Q: What does r2SCAN with spin–orbit coupling give for FeCoAlSi in Pmmm, #47?
A: The Fe orbital magnetic moment (spin quantization axis along c) is 0.006 μB.